At the DFT-r2SCAN level, orthorhombic In4Se3 (Pnnm, no. 58) (temperature: 300) shows a maximum directional lattice thermal conductivity at 300 K from the Boltzmann transport equation with r2SCAN of 1.08 W/mK, a direction-averaged phonon thermal conductivity of the isotopically pure crystal at 300 K from the Boltzmann transport equation with r2SCAN of 0.74 W/mK, a τ_4ph⁻¹/τ_tot⁻¹ for heat-carrying modes (r2SCAN-BTE, T = 300 K) of 16.5 %, a MFP below which phonons contribute 50% of κ_lat at 300 K (r²SCAN, BTE) of 27.8 nm, a lattice thermal conductivity along the a axis at 300 K from the Boltzmann transport equation with r2SCAN of 0.41 W/mK and a b-axis lattice thermal conductivity at 300 K from the Boltzmann transport equation with r2SCAN of 0.70 W/mK. When In4Se3 (Pnnm) is measured, the thermal conductivity is 1 W/(m K) (polycrystal, 298 K, spark plasma sintered, micron-sized grains).

According to DFT-r2SCAN, cubic ScLa3O6 (Ia-3, no. 206) (temperature: 300, grain: 20) has a maximum directional lattice thermal conductivity at 300 K from the Boltzmann transport equation with r2SCAN of 2.62 W/mK, a direction-averaged phonon thermal conductivity of the isotopically pure crystal at 300 K from the Boltzmann transport equation with r2SCAN of 2.62 W/mK, a τ_4ph⁻¹/τ_tot⁻¹ for heat-carrying modes (r2SCAN-BTE, T = 300 K) of 3.6 %, a MFP below which phonons contribute 50% of κ_lat at 300 K (r²SCAN, BTE) of 28.7 nm, a lattice thermal conductivity along the a axis at 300 K from the Boltzmann transport equation with r2SCAN of 2.62 W/mK and a b-axis lattice thermal conductivity at 300 K from the Boltzmann transport equation with r2SCAN of 2.62 W/mK.